{"formula": "Ti2Nb3Cu2", "sg": "I4/mmm", "case": "spin-orbit: if heavy", "xc": "r2SCAN with the coupling to phonons", "Sommerfeld coefficient γ in r2SCAN, with any correction for spin-orbit coupling [mJ/(mol K²)]": 31.88}
{"formula": "BaTiNb2N4", "sg": "P4/nmm", "case": "spin-orbit: if heavy", "xc": "r2SCAN with the coupling to phonons", "Sommerfeld coefficient γ in r2SCAN, with any correction for spin-orbit coupling [mJ/(mol K²)]": 9.42}
{"formula": "Ta3AlB8", "sg": "P6/mmm", "xc": "Eliashberg theory (on r2SCAN's linear response, with PBEsol's spin-orbit correction)", "Sommerfeld coefficient γ in r2SCAN, with any correction for spin-orbit coupling [mJ/(mol K²)]": 10.42, "superconducting temperature by anisotropic Eliashberg theory in r2SCAN, with any correction for spin-orbit coupling [K]": 4.9, "electron-phonon coupling λ": 0.63, "superconducting temperature by isotropic Eliashberg theory in r2SCAN, with any correction for spin-orbit coupling [K]": 4.6, "spread of the superconducting gap over the Fermi surface in r2SCAN, with any correction for spin-orbit coupling [%]": 32, "London penetration depth without defects in r2SCAN, with any correction for spin-orbit coupling [nm]": 43}
{"formula": "Ti4CN3", "sg": "R-3m", "xc": "r2SCAN with the coupling to phonons", "Sommerfeld coefficient γ in r2SCAN, with any correction for spin-orbit coupling [mJ/(mol K²)]": 10.51}
{"formula": "SrIrP", "sg": "P213", "xc": "Eliashberg theory (on r2SCAN's linear response, with PBEsol's spin-orbit correction)", "Sommerfeld coefficient γ in r2SCAN, with any correction for spin-orbit coupling [mJ/(mol K²)]": 1.91, "superconducting temperature by anisotropic Eliashberg theory in r2SCAN, with any correction for spin-orbit coupling [K]": 0.0, "electron-phonon coupling λ": 0.26, "superconducting temperature by isotropic Eliashberg theory [K]": 0.0, "product of λ and the phonons' mean square energy in r2SCAN, with any correction for spin-orbit coupling [meV²]": 170, "logarithmic mean energy of the phonons that couple in r2SCAN, with any correction for spin-orbit coupling [meV]": 17.5}
{"formula": "Sr2Mg16In", "sg": "R3m", "xc": "r2SCAN with the coupling to phonons", "Sommerfeld coefficient γ in r2SCAN, with any correction for spin-orbit coupling [mJ/(mol K²)]": 21.98}
{"formula": "Zr2BS MAX phase", "xc": "r2SCAN with the coupling to phonons", "Sommerfeld coefficient γ in r2SCAN, with any correction for spin-orbit coupling [mJ/(mol K²)]": 5.04}
{"formula": "Sc3AlO", "sg": "Pm-3m", "xc": "r2SCAN with the coupling to phonons", "Sommerfeld coefficient γ in r2SCAN, with any correction for spin-orbit coupling [mJ/(mol K²)]": 10.64}
{"formula": "TaNb2Sn", "sg": "P-4m2", "xc": "Eliashberg theory (on r2SCAN's linear response, with PBEsol's spin-orbit correction)", "Sommerfeld coefficient γ in r2SCAN, with any correction for spin-orbit coupling [mJ/(mol K²)]": 28.50, "superconducting temperature by anisotropic Eliashberg theory in r2SCAN, with any correction for spin-orbit coupling [K]": 16.7, "electron-phonon coupling λ": 1.60, "superconducting temperature by isotropic Eliashberg theory [K]": 16.5, "spread of the superconducting gap over the Fermi surface in r2SCAN, with any correction for spin-orbit coupling [%]": 33, "London penetration depth without defects in r2SCAN, with any correction for spin-orbit coupling [nm]": 111, "experiment": "TaNb2Sn (Pm-3n): superconducting temperature 16.4 K"}
{"formula": "Rh2Au", "sg": "P-3m1", "xc": "Eliashberg theory (on r2SCAN's linear response, with PBEsol's spin-orbit correction)", "Sommerfeld coefficient γ in r2SCAN, with any correction for spin-orbit coupling [mJ/(mol K²)]": 10.61, "superconducting temperature by anisotropic Eliashberg theory in r2SCAN, with any correction for spin-orbit coupling [K]": 0.3, "electron-phonon coupling λ": 0.38, "superconducting temperature by isotropic Eliashberg theory [K]": 0.2, "London penetration depth without defects in r2SCAN, with any correction for spin-orbit coupling [nm]": 36, "coherence length without defects in r2SCAN, with any correction for spin-orbit coupling [nm]": 2148}